DFT results

VNb2TaSe8 (space group No. 65) was studied in PBE (remark: another spin order may be lower), where its total magnetic moment equals 1.71 μB per formula unit.
scacchite (MnCl2) (space group R-3m) was studied in r²SCAN+U (remark: the magnetic order is undecided), where its total magnetic moment equals 5.00 μB per formula unit.
Within r2SCAN, BeB2C2 (space group No. 113) is found to have a total magnetic moment of 0.00 μB per formula unit.
Pb2Sn2P3 (space group No. 166) was studied in r²SCAN+rVV10, where its total magnetic moment equals 0.00 μB per formula unit.
Ta4CN3 (space group No. 160) was studied in r2SCAN, where its total magnetic moment equals 0.00 μB per formula unit.
Gd2Mn2Ni5Cu3 (space group No. 36) was studied in r2SCAN, where its total magnetic moment equals 5.95 μB per formula unit.
Within r2SCAN, Ca2Ga(CN2)2N (space group No. 59) is found to have a total magnetic moment of 0.00 μB per formula unit.
GdPd3Te4 (space group No. 223) was studied in r2SCAN, where its total magnetic moment equals 0.00 μB per formula unit.
Sr2Zn3(PO4)2(TeO3)2 (space group No. 14) was studied in r²SCAN+rVV10, where its total magnetic moment equals 0.00 μB per formula unit.
Within PBE, Tm2Pd4SnSb (space group No. 166) (remark: 4f moments left out) is found to have a total magnetic moment of 0.00 μB per formula unit.
Within r2SCAN, Ba8Zn7Tc(CO3)8F16 (space group No. 174) is found to have a total magnetic moment of 5.00 μB per formula unit.
Hg3In (space group No. 21) was studied in r²SCAN+rVV10, where its total magnetic moment equals 0.00 μB per formula unit.